wurtzite BeS [P63mc], -0.75% biaxial strain in the (11-20) plane / PBEsol on HSE06 bands + SOC / μ$_h$ (300 K, directional average) 200.5 cm²/Vs / mean μ$_p$ within the strained plane at T = 300 K 230.2 cm²/Vs / hole mobility μ$_⊥$ at 300 K (perpendicular to the strain plane) 141.3 cm²/Vs